Pt5S (C2/m) was studied in PBEsol, where its unit cell volume (Z = 2) equals 183.7 Å³.
trigonal TaNb₂CN₂ (P3̄m1) was studied in LDA, where its unit cell volume (Z = 1) equals 64.18 Å³.
Within LAK, hexagonal YIrP (P6̄m2) is found to have a unit cell volume (3 atoms) of 57.60 Å³.
Within r2SCAN, tetragonal AlSiGeNbO₈ (I4̄m2) is found to have a unit cell volume of 243.3 Å³, a number of formula units Z of 2 and a volume per atom of 10.14 Å³.
monoclinic WCl₄ (tungsten tetrachloride) (C2/m) was studied in PBEsol, where its unit cell volume equals 496.2 Å³, its number of atoms in the cell equals 20 and its volume per atom equals 24.81 Å³.
monoclinic La₃Au₂Zn₄ (C2/m) was studied in r2SCAN, where its unit cell volume equals 415.4 Å³ and its number of formula units Z equals 2.
LaPdPt4 (Cmmm) was studied in PBEsol, where its unit cell volume (12 atoms) equals 218.6 Å³.
monoclinic CsKCN₂ (Cm) was studied in r2SCAN, where its unit cell volume equals 219.4 Å³, its number of atoms in the cell equals 10 and its volume per atom equals 21.94 Å³.
cubic Ga₃Zn (Pm3̄m) was studied in PBE, where its unit cell volume equals 71.69 Å³, its number of atoms in the cell equals 4 and its volume per atom equals 17.92 Å³.
rhombohedral Mn₃NiBi₃ (R3m) was studied in r2SCAN, where its unit cell volume (hexagonal axes) equals 462.8 Å³ and its number of atoms in the cell equals 21.
triclinic V₅O₉ (P1) was studied in r²SCAN+U, where its unit cell volume equals 283.4 Å³ and its number of formula units Z equals 2.
trigonal YScInN₃ (P3m1) was studied in r2SCAN, where its unit cell volume equals 77.04 Å³ and its number of formula units Z equals 1.
orthorhombic Ba₂InSbTe₂ (Pnma) was studied in HSE06, where its unit cell volume equals 915.6 Å³ and its number of formula units Z equals 4.
Within SevenNet-l3i5 (machine-learned potential), tetragonal CoIrPt₂Si₂ (P4̄m2) is found to have a unit cell volume of 83.43 Å³, a number of formula units Z of 1 and a volume per atom of 13.91 Å³.
Within PBEsol, orthorhombic In₃P₂Sb (Pmm2) is found to have a unit cell volume of 338.9 Å³, a number of atoms in the cell of 12 and a volume per atom of 28.24 Å³.
rhombohedral Na₄SrP₂ (R3̄m) was studied in HSE06, where its unit cell volume (hexagonal axes, 21 atoms) equals 499.2 Å³.
Ag37Pb2 (P-3) was studied in r2SCAN, where its unit cell volume (39 atoms) equals 704.3 Å³.
monoclinic Ca₂Pt₂In₃Ge (Cm) was studied in r2SCAN, where its unit cell volume equals 346.1 Å³ and its number of atoms in the cell equals 16.
Within SCAN, TiN (F-43m) is found to have a unit cell volume (Z = 4) of 95.74 Å³.
monoclinic GeSiN₂O (Cm) was studied in PBEsol, where its unit cell volume (Z = 2) equals 129.1 Å³.
monoclinic KCu₃S₂ (C2/m) was studied in r2SCAN, where its unit cell volume equals 226.7 Å³ and its number of formula units Z equals 2.
orthorhombic KVHFCl₂ (Pmmm) was studied in PBEsol, where its unit cell volume (Z = 1) equals 111.9 Å³.
Within r²SCAN+rVV10, tetragonal Pb₂ScNbO₆ (lead scandium niobate) (P4/mmm) is found to have a unit cell volume (Z = 1) of 133.2 Å³.
Ti2HgO2 (P4mm) was studied in PBE, where its unit cell volume equals 90.15 Å³ and its number of formula units Z equals 1.